BEEF-vdW predicts that Ge3C (R-3m) has a unit cell volume (hexagonal axes) of 436.7 Å³, a number of atoms in the cell of 24 and a volume per atom of 18.19 Å³. r2SCAN meta-GGA predicts that YSc2N3 (P-3m1) has a unit-cell volume of 74.72 Å³ and a number of formula units Z of 1. GGA-PBE gives Sn2Pb4Se3Te3 (Cm) a cell volume of 784.9 Å³ and a number of formula units Z of 2. r2SCAN meta-GGA gives tetragonal thallium monosulfide (I4/mcm) a conventional cell volume of 428.0 Å³ and a number of formula units Z of 8. MACE-MPA-0 (machine-learned potential) gives K2Pt4Se3S3 (Cm) a volume of the unit cell of 602.4 Å³ and a number of formula units Z of 2. optB88-vdW gives NiAlF6 (R-3) (remark: doubtful) a volume of the conventional unit cell (hexagonal axes) of 249.6 Å³, a number of atoms in the cell of 24 and a volume per atom of 10.40 Å³. HSE06 hybrid DFT gives RbBaRhF6 (F-43m) a volume of the conventional unit cell (36 atoms) of 579.5 Å³. HSE06 hybrid DFT predicts that NaZnAs (P4/nmm) has a conventional cell volume (6 atoms) of 122.5 Å³.